We ran r2SCAN meta-GGA on rhombohedral Ga4PdRh2Sr (#166) and found that its unit cell volume (hexagonal axes) is 434.2 Å³ and its number of atoms in the cell is 24. We ran HSE06 hybrid DFT on rhombohedral Nb2Ti2Zn2CaO12 (#148) and found that its volume of the unit cell (hexagonal axes, 57 atoms) is 666.9 Å³. We ran r2SCAN meta-GGA on cubic Ag4SO (#215) and found that its conventional cell volume is 129.4 Å³, its number of atoms in the cell is 6 and its volume per atom is 21.57 Å³. When monoclinic Ta4Se3S3 (#6) is calculated with HISS+SOC, the unit cell volume (10 atoms) is 187.9 Å³. When tetragonal Ga2GeS (#122) is calculated with r2SCAN meta-GGA, the unit cell volume (Z = 4) is 353.1 Å³ and the volume per atom is 22.07 Å³. We ran PET-OMat-S+D3(BJ) (machine-learned potential) on monoclinic CdAg2GeS3Se (#8) and found that its unit cell volume is 374.1 Å³, its number of atoms in the cell is 16 and its volume per atom is 23.38 Å³. We ran DFT (PBE) on Chevrel-phase AgMo6S8 and found that its unit cell volume (hexagonal axes, 45 atoms) is 832.0 Å³. When La4MgSi3O13 (P63) is calculated with r2SCAN meta-GGA, the volume of the unit cell (42 atoms) is 553.1 Å³.